First-principles data

Compound & Symmetry & Case & measured & Functional & Remark & Result \\
\hline
gallium monophosphide (GaP) & - & free holes & - & r2SCAN with spin–orbit coupling & - & 900 K Seebeck coefficient when doped to 1e+18 carriers per cubic centimeter 678 μV K⁻¹; 900 K Seebeck coefficient when doped to 1e+19 carriers per cubic centimeter 480 μV K⁻¹; 900 K Seebeck coefficient when doped to 1e+20 carriers per cubic centimeter 285 μV K⁻¹; 900 K Seebeck coefficient when doped to 1e+21 carriers per cubic centimeter 115 μV K⁻¹ \\
monoclinic Sr$_5$Au$_2$N$_2$ & C2/m & - & - & r2SCAN+rVV10 & - & Im ε$_{inter}$ at ħω = 0.5 eV 23; Im ε$_{inter}$ at ħω = 0.75 eV 14; Im ε$_{inter}$ at ħω = 1 eV 10; Im ε$_{inter}$ at ħω = 1.25 eV 10; Im ε$_{inter}$ at ħω = 1.5 eV 8.0; Im ε$_{inter}$ at ħω = 2 eV 10 \\
BN & Fmm2 & - & BN (hexagonal, P63/mmc): band gap = 5.9 eV (direct) & r2SCAN & - & calculated E$_g$ 4.0 eV \\
Tm6WO12 & R-3 & - & - & r2SCAN shifted to the HSE06 gap & - & refractive index extrapolated to infinite wavelength 2.01; optical dielectric constant 4.05; refractive index at 589 nm 2.06; long-wavelength birefringence 0.039; birefringence at a wavelength of 589 nm 0.041; Abbe's number 32 \\
Ba4FeIr2O10 & Cmc21 & - & - & r2SCAN+U & - & d ln M/d ln V 0.02; B 105 GPa \\
orthorhombic BaAu & Pnma & - & - & the RPA on the bulk modulus (on r2SCAN's orbitals) & - & B$_0$ (RPA) 34.1 GPa \\
monoclinic CoInTiS$_3$ & P2$_1$/m & - & - & r2SCAN & - & Curie–Weiss θ -370 K \\
monoclinic barium selenite (BaSeO$_3$) & P2$_1$/m & - & - & PBEsol & - & calculated minimum direct energy gap 3.709 eV \\
Ca2Al2SiO7 & P21 & - & - & r2SCAN & - & rms displacement of Si along the a axis at 298 K 0.068 Å; rms displacement u$_{rms}$ of Si along [010] at T = 298 K 0.068 Å; rms displacement of Si along c at 298 K 0.070 Å; rms displacement of O along the a axis at 298 K 0.084 Å; rms displacement u$_{rms}$ of O along [010] at T = 298 K 0.099 Å; rms displacement of O along c at 298 K 0.099 Å \\
monoclinic La$_2$GaN$_3$ & C2/c & Ga vacancy defect & - & r2SCAN with HSE06 band edges & further charges may be stable & (3+/3-) transition level above the valence band 1.19 eV; (3+/3-) transition level below the conduction band 1.44 eV \\
rhombohedral LiCa$_3$RuO$_6$ & R$\bar{3}$c & - & - & r2SCAN & - & largest atom-resolved magnetic moment 1.54 μ_B; saturation magnetic polarisation J$_s$ 0.00 T; energy by which FM order is favored over the best competing order -38 meV per magnetic atom \\
orthorhombic sodium hydrogen fluoride (NaHF$_2$) & Pnnm & - & - & HSE06 & - & calculated direct band gap 9.49 eV; calculated SOC-corrected band gap 9.49 eV \\
trigonal MgZn$_2$F$_6$ & P$\bar{3}$1m & at 4 gigapascals & - & r2SCAN & - & minimum optical phonon frequency ω$_{min}$ at the Γ point (imaginary modes negative) 71.48 cm-1; direction-averaged optical dielectric constant 2.274; long-wavelength refractive index n$_∞$ averaged over polarisation directions 1.508; birefringence Δn (n$_e$ − n$_o$) -0.041 \\
triclinic TlHgF$_6$ & P$\bar{1}$ & - & - & r2SCAN+rVV10 & - & net magnetization 0.0 μ_B/atom \\
aluminium nitride (AlN) & - & Hf atom occupying an Al lattice site adjacent to a native N interstitial & - & HSE06 & - & (2+/+) double donor level above the valence band 0.76 eV; (2+/+) double donor level below the conduction band 4.83 eV; (+/0) donor level above the valence band 1.86 eV; (+/0) donor level below the conduction band 3.74 eV; (0/2-) transition level above the valence band 4.36 eV; (0/2-) transition level below the conduction band 1.24 eV \\
orthorhombic CdAsP & I2$_1$2$_1$2$_1$ & - & - & r2SCAN & - & Pugh ratio (K/G) 1.89; longitudinal acoustic velocity 4.00 km/s; S-wave velocity V$_S$ 2.23 km/s; Debye sound velocity v$_D$ 2.48 km/s; Debye temperature 257 K; minimal lattice thermal conductivity (k$_{min}$) 0.57 W/(m·K) \\
hexagonal Mg$_6$CuGa$_2$ & P$\bar{6}$2m & - & - & r2SCAN & - & calculated E$_g$ 0.0 eV \\
Sc3MgIn2 & C2/m & - & - & r2SCAN & - & EFG V$_{zz}$ (Mg) -0.08 ×10²¹ V/m²; asymmetry parameter of the electric field gradient at Mg 0.54; unsigned quadrupole coupling constant (QCC) of Mg 0.379 MHz; max. NQR freq. (Mg) 0.108 MHz \\
Mg4Nb2O9 & P-3c1 & O vacancy, site 6f at 0.29 0 0.25 & - & r2SCAN with HSE06 band edges & further charges may be stable & number of unpaired spins in charge state +2 0.00; number of unpaired spins in charge state +1 1; number of unpaired spins in charge state 0 0.00 \\
orthorhombic tungsten tetraboride (WB$_4$) & Immm & under +2.25% shear between [100] and [010] & - & TM & - & N(E) within ~0.2 eV of E$_F$ 0.084 states/eV per atom; total energy per atom referenced to zero strain 4.050 meV per atom; shear stress component 6.803 GPa \\
hexagonal Sc$_3$Ru$_3$As$_2$P & P$\bar{6}$2m & (10$\bar{1}$0) slab, terminated by Sc over As & - & r2SCAN & - & E$_{vac}$ − E$_F$ 3.8 eV \\
cubic WAl$_{12}$ & Im$\bar{3}$ & (211) slab, terminated by 2 Al over Al and, on the other side, terminated by Al over Al, Al and Al & - & r2SCAN & - & average surface energy 1.39 J m-2; mean tensile surface stress averaged over in-plane directions 0.7 N/m \\
MgZnSe2 & I-42d & - & - & r2SCAN+rVV10 & - & E$_{hull}$ 25 meV per atom; cohesive energy (E$_{coh}$) 3.35 eV/atom; density 4.25 g cm⁻³ \\
La2AgAl4Ge3 & P-4m2 & - & - & r2SCAN & - & ⟨V$_{Bader}$⟩(La) 23.6 Å³; ⟨V$_{Bader}$⟩(Ag) 24.1 Å³; ⟨V$_{Bader}$⟩(Al) 12.3 Å³; ⟨V$_{Bader}$⟩(Ge) 29.0 Å³ \\
orthorhombic Ru$_2$IrAg & Pmmm & - & - & vdW-DF3-opt2 & - & calculated E$_g$ 0.0 eV \\
tetragonal Tl$_3$PbCl$_5$ & P4$_1$ & - & - & r2SCAN and r2SCAN+rVV10 & - & ε(0) 29 \\
orthorhombic La$_4$Pt$_3$Zn & Pmm2 & - & - & r2SCAN & - & elastic modulus c$_{11}$ 97.8 GPa; elastic modulus c$_{12}$ 57.7 GPa; elastic modulus c$_{13}$ 62.7 GPa; elastic modulus c$_{22}$ 97.1 GPa; elastic modulus c$_{23}$ 70.9 GPa; elastic modulus c$_{33}$ 88.0 GPa \\
rhombohedral Fr$_2$TaPo$_3$O$_{12}$ & R$\bar{3}$m & - & - & r2SCAN & One compound that might be among its lowest competing phases, Fr4(O2)9 (structure by analogy, space group P2_1/c, with 44 atoms in its primitive cell), went uncalculated, so the energy above the hull may be too low & E$_{hull}$ 35 meV per atom \\
orthorhombic YMg$_5$Pt & Cmcm & - & - & r2SCAN & - & 400–700 nm absorption cross section per volume of a sphere in water in the small-particle limit 17 μm²/μm³; 700–1350 nm absorption cross section per volume of a sphere in water in the small-particle limit 3.1 μm²/μm³ \\
monoclinic Zr$_6$ON$_5$ & C2/m & - & - & r2SCAN & - & DOS(E$_F$) 0.37 per eV per atom \\
tetragonal Zr$_3$Pd$_4$Bi$_2$Sb$_2$ & I$\bar{4}$2m & - & - & r2SCAN & - & E$_{hull}$ 0.0 meV per atom; cohesive energy (E$_{coh}$) 4.64 eV/atom; density 8.69 g cm⁻³; formation energy with SOC -0.700 eV/atom \\
rhombohedral K$_2$Cu$_3$Ni$_2$F$_{15}$ & R$\bar{3}$m & - & - & r2SCAN+U & - & bulk modulus B 96 GPa \\